When tetragonal nickel copper germanide (Ni<sub>5</sub>CuGe<sub>2</sub>) (I4/mmm) is calculated with r2SCAN, the D<sub>calc</sub> is 9.31 g/cm^3, the formation energy with respect to competing phases is 21 meV atom⁻¹, the atomisation energy per atom is 4.56 eV atom⁻¹ and the DOS at E<sub>F</sub> is 0.43 per eV per atom.

We ran r2SCAN on tetragonal radium americium oxide (Ra<sub>4</sub>AmO<sub>5</sub>) (I4) and found that its ħω_p is 0.47 eV, its rms electron group velocity at E<sub>F</sub> is 1.32 ×10⁵ m/s, its ρλ is 472 ×10⁻¹⁶ Ω m², its lowest free-carrier plasma energy is 0.29 eV, its ω<sub>p</sub>,max is 0.54 eV and its ρ × λ (best axis) is 360 ×10⁻¹⁶ Ω m².

We ran r2SCAN on Pt6Ge5 (P21/m) and found that its average QTAIM charge of Pt is -0.58 e and its average QTAIM charge of Ge is 0.69 e.

We ran r2SCAN on tetragonal aluminium monoxycarbide (Al<sub>2</sub>CO) (P-4m2) (T/K = 300) and found that its cubic anharmonicity of the forces at classical thermal amplitudes as a percentage of the harmonic term is 14, its percent 4-phonon contribution to τ⁻¹ of heat-carrying phonons is 6 and its percentage of κ<sub>lat</sub> carried by phonon coherences is 0.00.

When tetragonal intermetallic Pt<sub>2</sub>Cu<sub>9</sub>Au (P4/mmm) is calculated with r2SCAN, the interband contribution to ε<sub>2</sub> at 0.5 eV is 37, the interband contribution to ε<sub>2</sub> at 0.75 eV is 49, the interband contribution to ε<sub>2</sub> at 1 eV is 45, the interband contribution to ε<sub>2</sub> at 1.25 eV is 27, the interband contribution to ε<sub>2</sub> at 1.5 eV is 22 and the interband contribution to ε<sub>2</sub> at 2 eV is 16.

We ran r2SCAN+rVV10 on monoclinic C<sub>4</sub>H<sub>2</sub>O<sub>4</sub>Pb (P2<sub>1</sub>/c) and found that its C<sub>44</sub> is 15.3 GPa, its C<sub>55</sub> is 14.7 GPa, its C<sub>66</sub> is 12.1 GPa, its C<sub>15</sub> is 2.9 GPa, its C<sub>25</sub> is -1.0 GPa and its C<sub>35</sub> is 6.9 GPa.

We ran r2SCAN on monoclinic Sr<sub>2</sub>ZnAsN (P2<sub>1</sub>/m) (T/K = 600) and found that its frequency at 50% cumulative lattice thermal conductivity for 100 nm grains is 63 1/cm and its frequency at 90% cumulative lattice thermal conductivity for 100 nm grains is 137 1/cm.

We ran r2SCAN on amorphous Mo52W33B15 (remark: a learned potential made the glass) and found that its material density is 12.7 g/cm^3.

When triclinic AgCdVSO<sub>3</sub> (P1) (in the AgZnVSO<sub>3</sub> lattice) is calculated with PBEsol (remark: doubtful), the mean distance d<sub>avg</sub> of the 3 nearest atoms from the Cd site is 2.167 angstrom.

When monoclinic intermetallic Ba<sub>2</sub>Rh<sub>2</sub>Sn (C2/c) is calculated with r2SCAN, the interband contribution to ε<sub>2</sub> at 3 eV is 13 and the interband contribution to ε<sub>2</sub> at 5 eV is 4.2.

We ran optB88-vdW on orthorhombic intermetallic La<sub>2</sub>Ni<sub>3</sub>IrSn<sub>4</sub> (C222) and found that its density of electronic states g(E) within roughly 0.4 eV on either side of the Fermi level is 0.653 states/eV per atom.

We ran r2SCAN on the (001) surface of beta-FeP4 (C2/c) (ending in P over P and Fe) and found that its vacuum work function is 5.2 eV.

We ran r2SCAN on tetragonal intermetallic ScFe<sub>4</sub>Sn<sub>6</sub> (I-42m) (remark: metallic, and in good metals electrons carry most of the heat) and found that its B/G ratio is 2.64, its longitudinal elastic wave velocity (v<sub>l</sub>) is 3.93 km s⁻¹, its speed of sound (transverse waves) is 1.97 km s⁻¹, its Debye sound velocity v<sub>D</sub> is 2.21 km s⁻¹, its Debye temperature is 242 K and its minimum phonon thermal conductivity is 0.59 W/m-K.

When triclinic Bi<sub>2</sub>OF<sub>4</sub> (P-1) is calculated with r2SCAN+rVV10, the E<sub>form</sub> is -2.4 eV atom⁻¹.

We ran r2SCAN on orthorhombic strontium platinum germanide (Sr<sub>2</sub>PtGe<sub>3</sub>) (Pmm2) and found that its bulk modulus K is 61 GPa.

We ran PET-OMat-S (machine-learned potential) on cubic intermetallic ScRuNiIn (F-43m) (remark: without LO-TO splitting) and found that its highest Γ-point phonon frequency is 229 1/cm.